Calculated properties

- Fe<sub>2</sub>CoMn (P4/mmm): GGA-PBEsol (remark: other calculations of this phase find no net moment) net magnetic moment 7.53 μB per formula unit
- Sr<sub>4</sub>NiCoFe<sub>2</sub>O<sub>12</sub> (Cm): r2SCAN+U net magnetic moment 11.09 μB per formula unit
- IrP<sub>2</sub>O<sub>7</sub> (P-1): r²SCAN net magnetic moment 0.00 μB per formula unit
- CoNi<sub>5</sub>PdSb (I2<sub>1</sub>2<sub>1</sub>2<sub>1</sub>): r²SCAN (remark: another spin order may be lower) net magnetic moment 4.60 μB per formula unit
- PdAu7 (Fm-3m): r²SCAN net magnetic moment 0.00 μB per formula unit
- Co2Al3 (I4/mmm): GGA-PBEsol (remark: other calculations of this phase find no net moment) net magnetic moment 1.01 μB per formula unit
- MoNi<sub>8</sub> (I4/mmm): r²SCAN net magnetic moment 1.74 μB per formula unit
- Ti<sub>5</sub>Fe<sub>7</sub>Sb<sub>4</sub> (P-43m): r²SCAN net magnetic moment 3.05 μB per formula unit
- Sr(OH)<sub>2</sub> (Pnma): optB86b-vdW net magnetic moment 0.00 μB per formula unit
- FeBr<sub>2</sub>·4H<sub>2</sub>O (P2<sub>1</sub>/c): r2SCAN+U+rVV10 net magnetic moment 4.00 μB per formula unit
- HgWO<sub>4</sub> (Pca2<sub>1</sub>): r2SCAN+rVV10 net magnetic moment 0.00 μB per formula unit
- TiRuO<sub>4</sub> (Cmmm): GGA-PBE (remark: other calculations of this phase find no net moment) net magnetic moment 1.35 μB per formula unit